Within r2SCAN+rVV10, MnIn$_{2}$Se$_{3}$S in P1 (at 300 kelvin) is found to have a lattice thermal conductivity within one 100 nm grain (a) of 2.1 W/(m K), a lattice thermal conductivity within one 100 nm grain (b) of 2.2 W/(m K) and a lattice thermal conductivity within one 100 nm grain (c) of 2.7 W/(m K).
Fm-3m SrS(100) on Fm-3m CaSe(100) was studied in r2SCAN+rVV10, where its work of separation equals 1.10 J/m², its shortest distance across equals 2.93 Å and its interface dipole equals -0.761 eV.
intermetallic LaPd$_{7}$ in Fm$\bar{3}$m was studied in r2SCAN, where its states at the Fermi level per eV per atom of its element (La 5d) equals 0.12, its states at the Fermi level per eV per atom of its element (La 4f) equals 0.014 and its states at the Fermi level per eV per atom of its element (Pd 4d) equals 0.93.
the manganese iron fluoride MnFeF$_{6}$ in R$\bar{3}$ was studied in PBEsol (remark: not the ground state), where its transverse speed of sound in a polycrystal equals 2.687 km/s and its elastic Debye temperature equals 360.9 K.